First-principles data

Task: estimate the DFT (r2SCAN) result for orthorhombic CoSnZr [No. 62].
Answer: hull distance 85 meV atom⁻¹, cohesive energy (E_coh) 4.94 eV per atom, electronic DOS g(EF) 0.54 per eV per atom, Sommerfeld constant without mass enhancement 3.81 mJ/(mol K²), calculated density 8.35 g/cm^3 and formation energy per atom including spin-orbit coupling -0.378 eV per atom

Task: estimate the DFT (r2SCAN) result for tetragonal AsLaMoO [No. 129].
Answer: hull distance 0.0 meV atom⁻¹, cohesive energy (E_coh) 5.79 eV per atom, electronic DOS g(EF) 0.33 per eV per atom, Sommerfeld constant without mass enhancement 3.16 mJ/(mol K²) and calculated density 7.20 g/cm^3